Simulation summary

Task: estimate the r²SCAN result for BiZn2ScO6 in R3 (at 300 K).
Answer: lattice contribution to the thermal conductivity along a within one grain of size 100 nm 2.3 W/mK, b-axis κph within one 100 nm crystallite 2.3 W/mK and phonon thermal conductivity in the c direction inside one 100 nm grain 2.4 W/mK

Task: estimate the r2SCAN+U result for B6Ba7FeO18 in R-3 (at 300 kelvin) (remark: metallic, and in good metals electrons carry most of the heat; the lattice part leaves out scattering by electrons, so may be too high).
Answer: lattice contribution to the thermal conductivity along a within one grain of size 100 nm 0.89 W/mK, b-axis κph within one 100 nm crystallite 0.89 W/mK and phonon thermal conductivity in the c direction inside one 100 nm grain 0.93 W/mK

Task: estimate the r2SCAN+U result for CrMnO12P3Ti in R3c (at 300 kelvin).
Answer: lattice contribution to the thermal conductivity along a within one grain of size 100 nm 2.5 W/mK, b-axis κph within one 100 nm crystallite 2.5 W/mK and phonon thermal conductivity in the c direction inside one 100 nm grain 2.2 W/mK

Task: estimate the r²SCAN result for Ag2Mg2O6Te in C2/m (at 300 kelvin).
Answer: lattice contribution to the thermal conductivity along a within one grain of size 100 nm 6.4 W/mK, b-axis κph within one 100 nm crystallite 6.2 W/mK and phonon thermal conductivity in the c direction inside one 100 nm grain 7.7 W/mK

Task: estimate the r²SCAN result for Na4TiO4 in P-1 (at 300 K).
Answer: lattice contribution to the thermal conductivity along a within one grain of size 100 nm 2.9 W/mK, b-axis κph within one 100 nm crystallite 2.9 W/mK and phonon thermal conductivity in the c direction inside one 100 nm grain 3.0 W/mK

Task: estimate the r²SCAN result for α-BeO4S (at 600 kelvin).
Answer: lattice contribution to the thermal conductivity along a within one grain of size 100 nm 5.9 W/mK, b-axis κph within one 100 nm crystallite 5.9 W/mK and phonon thermal conductivity in the c direction inside one 100 nm grain 4.8 W/mK

Q: What does r²SCAN give for suolunite (Ca2Si2O5(OH)2·H2O) in Fdd2 (at 300 K)?
A: The lattice contribution to the thermal conductivity along a within one grain of size 100 nm is 1.5 W/mK, the b-axis κph within one 100 nm crystallite is 1.4 W/mK and the phonon thermal conductivity in the c direction inside one 100 nm grain is 1.5 W/mK.

Q: What does r²SCAN give for CaY2O4 in Cmcm (at 600 K)?
A: The lattice contribution to the thermal conductivity along a within one grain of size 100 nm is 3.3 W/mK, the b-axis κph within one 100 nm crystallite is 2.1 W/mK and the phonon thermal conductivity in the c direction inside one 100 nm grain is 1.9 W/mK.

Q: What does r²SCAN give for RhSnTe in P2_1/c (at 300 kelvin)?
A: The lattice contribution to the thermal conductivity along a within one grain of size 100 nm is 5.6 W/mK, the b-axis κph within one 100 nm crystallite is 7.0 W/mK and the phonon thermal conductivity in the c direction inside one 100 nm grain is 6.1 W/mK.

Q: What does r2SCAN+U give for CrO8P2Sn in P2_1/m (at 300 kelvin)?
A: The lattice contribution to the thermal conductivity along a within one grain of size 100 nm is 3.0 W/mK, the b-axis κph within one 100 nm crystallite is 3.3 W/mK and the phonon thermal conductivity in the c direction inside one 100 nm grain is 2.7 W/mK.

Q: What does r²SCAN give for Mg15ZnO16 in P4/mmm (at 300 K)?
A: The lattice contribution to the thermal conductivity along a within one grain of size 100 nm is 14 W/mK, the b-axis κph within one 100 nm crystallite is 14 W/mK and the phonon thermal conductivity in the c direction inside one 100 nm grain is 13 W/mK.

Task: estimate the r²SCAN result for La2N7P3 in C2/c (at 300 kelvin).
Answer: lattice contribution to the thermal conductivity along a within one grain of size 100 nm 8.8 W/mK, b-axis κph within one 100 nm crystallite 4.6 W/mK and phonon thermal conductivity in the c direction inside one 100 nm grain 9.7 W/mK

Task: estimate the r²SCAN result for NdBi2O4I in P4/mmm (at 300 K).
Answer: lattice contribution to the thermal conductivity along a within one grain of size 100 nm 5.6 W/mK, b-axis κph within one 100 nm crystallite 5.6 W/mK and phonon thermal conductivity in the c direction inside one 100 nm grain 0.80 W/mK

Q: What does r²SCAN give for CaMgO6Si2 diopside (at 300 kelvin)?
A: The lattice contribution to the thermal conductivity along a within one grain of size 100 nm is 4.8 W/mK, the b-axis κph within one 100 nm crystallite is 4.0 W/mK and the phonon thermal conductivity in the c direction inside one 100 nm grain is 8.2 W/mK.

Task: estimate the r2SCAN+rVV10 result for InSSb in Cm (at 600 kelvin).
Answer: lattice contribution to the thermal conductivity along a within one grain of size 100 nm 1.1 W/mK, b-axis κph within one 100 nm crystallite 2.2 W/mK and phonon thermal conductivity in the c direction inside one 100 nm grain 0.65 W/mK

Task: estimate the r²SCAN result for Na2Mo2O7 in Cmce (at 300 K).
Answer: lattice contribution to the thermal conductivity along a within one grain of size 100 nm 2.3 W/mK, b-axis κph within one 100 nm crystallite 1.1 W/mK and phonon thermal conductivity in the c direction inside one 100 nm grain 1.0 W/mK

Task: estimate the r2SCAN+rVV10 result for As2Au3Na2Rb in R-3m (at 300 kelvin).
Answer: lattice contribution to the thermal conductivity along a within one grain of size 100 nm 0.57 W/mK, b-axis κph within one 100 nm crystallite 0.57 W/mK and phonon thermal conductivity in the c direction inside one 100 nm grain 0.47 W/mK

Q: What does r²SCAN give for Ca10(PO4)6Se in P-3 (at 300 K)?
A: The lattice contribution to the thermal conductivity along a within one grain of size 100 nm is 1.1 W/mK and the b-axis κph within one 100 nm crystallite is 1.1 W/mK.

Task: estimate the r2SCAN+rVV10 result for BaSr5Te6 in C2/m (at 600 kelvin).
Answer: lattice contribution to the thermal conductivity along a within one grain of size 100 nm 2.5 W/mK, b-axis κph within one 100 nm crystallite 2.4 W/mK and phonon thermal conductivity in the c direction inside one 100 nm grain 2.6 W/mK

Q: What does r²SCAN give for CoPS in Pbca (at 600 kelvin)?
A: The lattice contribution to the thermal conductivity along a within one grain of size 100 nm is 13 W/mK, the b-axis κph within one 100 nm crystallite is 13 W/mK and the phonon thermal conductivity in the c direction inside one 100 nm grain is 11 W/mK.

Task: estimate the r²SCAN result for AlO6WY in P-31c (at 600 kelvin).
Answer: lattice contribution to the thermal conductivity along a within one grain of size 100 nm 3.0 W/mK, b-axis κph within one 100 nm crystallite 3.0 W/mK and phonon thermal conductivity in the c direction inside one 100 nm grain 2.3 W/mK

Task: estimate the r²SCAN result for Ca2O3Zn in Cmc2_1 (at 300 kelvin).
Answer: lattice contribution to the thermal conductivity along a within one grain of size 100 nm 5.0 W/mK, b-axis κph within one 100 nm crystallite 5.5 W/mK and phonon thermal conductivity in the c direction inside one 100 nm grain 12 W/mK

Task: estimate the r2SCAN+rVV10 result for K4SbSe8Y3 in R-3m (at 300 kelvin).
Answer: lattice contribution to the thermal conductivity along a within one grain of size 100 nm 2.4 W/mK, b-axis κph within one 100 nm crystallite 2.4 W/mK and phonon thermal conductivity in the c direction inside one 100 nm grain 1.5 W/mK

Task: estimate the r²SCAN result for Ba2CaCu3F14 in C2/c (at 300 K).
Answer: lattice contribution to the thermal conductivity along a within one grain of size 100 nm 0.93 W/mK, b-axis κph within one 100 nm crystallite 1.4 W/mK and phonon thermal conductivity in the c direction inside one 100 nm grain 1.1 W/mK

Task: estimate the r²SCAN result for BaO3Zn2 in Immm (at 300 kelvin).
Answer: lattice contribution to the thermal conductivity along a within one grain of size 100 nm 3.4 W/mK, b-axis κph within one 100 nm crystallite 3.1 W/mK and phonon thermal conductivity in the c direction inside one 100 nm grain 2.6 W/mK

Task: estimate the r2SCAN+U result for BaF6MgV in P-31c (at 300 kelvin).
Answer: lattice contribution to the thermal conductivity along a within one grain of size 100 nm 1.8 W/mK, b-axis κph within one 100 nm crystallite 1.8 W/mK and phonon thermal conductivity in the c direction inside one 100 nm grain 1.5 W/mK

Task: estimate the r2SCAN+U result for F4MnTl in C2/c (at 300 kelvin).
Answer: lattice contribution to the thermal conductivity along a within one grain of size 100 nm 0.65 W/mK, b-axis κph within one 100 nm crystallite 0.91 W/mK and phonon thermal conductivity in the c direction inside one 100 nm grain 0.96 W/mK

Q: What does r²SCAN give for Ti3P-type Nb3Si in P4_2/n (at 600 kelvin) (remark: metallic, and in good metals electrons carry most of the heat; by PBEsol, their part is 6.6 W/(m K) at 300 K; the lattice part leaves out scattering by electrons, so may be too high)?
A: The lattice contribution to the thermal conductivity along a within one grain of size 100 nm is 3.3 W/mK, the b-axis κph within one 100 nm crystallite is 3.3 W/mK and the phonon thermal conductivity in the c direction inside one 100 nm grain is 4.2 W/mK.

Task: estimate the r²SCAN result for La2Pd2O5 in P42/m (at 300 K).
Answer: lattice contribution to the thermal conductivity along a within one grain of size 100 nm 4.1 W/mK, b-axis κph within one 100 nm crystallite 4.1 W/mK and phonon thermal conductivity in the c direction inside one 100 nm grain 6.3 W/mK

Q: What does r²SCAN give for InO4P in I4_1/amd (at 600 kelvin)?
A: The lattice contribution to the thermal conductivity along a within one grain of size 100 nm is 3.1 W/mK, the b-axis κph within one 100 nm crystallite is 3.1 W/mK and the phonon thermal conductivity in the c direction inside one 100 nm grain is 4.4 W/mK.

Q: What does r2SCAN+rVV10 give for F2MoO2 in Cmcm (at 300 kelvin)?
A: The lattice contribution to the thermal conductivity along a within one grain of size 100 nm is 5.4 W/mK, the b-axis κph within one 100 nm crystallite is 5.4 W/mK and the phonon thermal conductivity in the c direction inside one 100 nm grain is 1.4 W/mK.

Q: What does r²SCAN give for F6MgSrZn in P-31c (at 300 kelvin)?
A: The lattice contribution to the thermal conductivity along a within one grain of size 100 nm is 3.0 W/mK, the b-axis κph within one 100 nm crystallite is 3.0 W/mK and the phonon thermal conductivity in the c direction inside one 100 nm grain is 2.5 W/mK.